ScBiBr6 (space group C2); r2SCAN+rVV10; hole effective mass at 7 degrees from the crystallographic a direction 1.1 m_e; effective mass of holes in the b direction 2.1 m_e; effective mass of holes at 7° to the ab-plane normal 2.5 m_e
BeCeRbSe3 (space group P21/m); r2SCAN+rVV10; effective mass of holes in the b direction 15 m_e
C10H6Ag2N10O6 (space group C2/c); r2SCAN+rVV10; hole effective mass at 16 degrees from the crystallographic a direction 4.0 m_e; effective mass of holes in the b direction 7.3 m_e; effective mass of holes at 16° to the ab-plane normal 22 m_e
C30H34 (space group P-1); r2SCAN+rVV10; mh* along a 1.1 m_e
Ag2NaBr2Cl (space group Cmc21); r2SCAN+rVV10; mh* along c 2.2 m_e; effective mass of holes in the b direction 2.4 m_e; mh* along a 5.5 m_e
strontium cyanate (SrC2O2N2) (space group R3c); r2SCAN meta-GGA; mh* along c 1.5 m_e
Sn2SiS4 (space group Cm); r2SCAN+rVV10; effective mass of holes in the b direction 0.37 m_e; hole effective mass at 8 degrees from the crystallographic a direction 0.51 m_e; effective mass of holes at 8° to the ab-plane normal 1.6 m_e
Li8Sb2Po (space group Immm); r2SCAN meta-GGA; mh* along a 0.22 m_e; effective mass of holes in the b direction 0.63 m_e; mh* along c 9.8 m_e
LiGeSbTe3 (space group P3m1); r2SCAN+rVV10; hole eff. mass (ab plane) 0.32 m_e; mh* along c 0.40 m_e
Li4BaB2N4 (space group P-1); r2SCAN meta-GGA; effective mass of holes in the b direction 0.83 m_e; mh* along a 1.5 m_e; effective mass of holes at 2° to the ab-plane normal 37 m_e
NaBC (space group P-6m2); r2SCAN meta-GGA; hole eff. mass (ab plane) 0.29 m_e; mh* along c 0.96 m_e
SiOF2 (space group Pbcm); r2SCAN+rVV10; mh* along c 0.89 m_e; mh* along a 26 m_e; effective mass of holes in the b direction 26 m_e
Tl3CsBr8 (space group P-3m1); r2SCAN+rVV10; hole eff. mass (ab plane) 7.2 m_e; mh* along c 8.0 m_e
Ba2NO6H3 (space group P-62m); r2SCAN meta-GGA; hole eff. mass (ab plane) 2.5 m_e; mh* along c 1.1 m_e
β-lithium beryllium silicate; r2SCAN meta-GGA; hole eff. mass (5° from c) 1.9 m_e; effective mass of holes at 5° to the bc-plane normal 5.3 m_e; effective mass of holes in the b direction 7.7 m_e
Ag2LiAsO4 (space group I-4); r2SCAN meta-GGA; hole eff. mass (ab plane) 2.1 m_e; mh* along c 31 m_e
Al2Ge2O7 (space group P21/c); r2SCAN meta-GGA; hole eff. mass (34° from c) 1.0 m_e; effective mass of holes in the b direction 6.1 m_e; effective mass of holes at 34° to the bc-plane normal 12 m_e
C12H18O4 (space group Cc); r2SCAN+rVV10; effective mass of holes at 17° to the ab-plane normal 50 m_e
RuThBa2O6 (space group C2/m); r2SCAN meta-GGA; effective mass of holes in the b direction 1.6 m_e; mh* along c 1.7 m_e
C13H19Cl2NO (space group P-1); r2SCAN+rVV10; effective mass of holes in a direction inclined at 5° to [11−1] 6.1 m_e; effective mass of holes in a direction inclined at 25° to [1−11] 14 m_e
orthorhombic zinc silicon nitride (space group Pna21); r2SCAN meta-GGA; mh* along c 0.60 m_e; mh* along a 3.1 m_e; effective mass of holes in the b direction 4.4 m_e
Re3Se4Br (space group P21/c); r2SCAN meta-GGA; hole effective mass at 12 degrees from the crystallographic a direction 1.6 m_e; effective mass of holes at 12° to the ab-plane normal 7.8 m_e; effective mass of holes in the b direction 8.3 m_e
PbZnSe2O8 (space group R-3); r2SCAN meta-GGA; hole eff. mass (ab plane) 5.7 m_e; mh* along c 4.0 m_e
TmPm2Cs3Te6 (space group C2/m); r2SCAN+rVV10; mh* along a 0.39 m_e; effective mass of holes in the b direction 0.39 m_e; mh* (⊥ ab plane) 2.6 m_e